Calculated properties

* rhombohedral ZrNBr (R-3m), temperature: 600 K: r2SCAN+rVV10 κ-weighted median phonon group velocity for transport along the most conductive direction 2.5 km/s, median lifetime of heat-carrying phonons along the direction of highest thermal conductivity 7.1 ps
* orthorhombic sodium calcium gallium fluoride NaCa2GaF8 (Cmmm): r²SCAN distance to the convex hull 47 meV per atom, atomization energy per atom 4.83 eV atom⁻¹, density ρ 3.18 g/cm3
* NiVO4 (C2/c), (110) surface, 4.5 Å film: r²SCAN surface ionization potential (IP) 7.2 eV
* hexagonal U-Fe-Ga compound UFeGa (P-62m): r²SCAN bare intraband plasma frequency ħω_p 3.11 eV, lowest unscreened intraband plasma energy over electric-field directions 2.74 eV, first (lowest) plasmon energy 15.56 eV, plasmonic quality factor −ε1/ε2 at 633 nm 0.06, fraction of incident sunlight absorbed by an opaque specimen 40 %, visible light transmittance of a 10 nm film 19 %
* cubic calcium manganese oxide Ca6MnO8 (Fm-3m): HSE largest sphere-integrated Mn moment magnitude 2.79 Bohr magnetons
* wakefieldite (CeVO4): vdW-DF3-opt2 ΔEf -3.1 eV atom⁻¹
* monoclinic Ca-Zn-Bi compound Ca5Zn2Bi5 (C2/m): r2SCAN+rVV10 average Bader charge of Ca 1.37 e, average Bader charge of Zn -0.18 e, average Bader charge of Bi -1.29 e
* hexagonal titanium vanadium germanide Ti3V2Ge3 (P63/mcm), (10-10) facet: r²SCAN work function φ 4.9 eV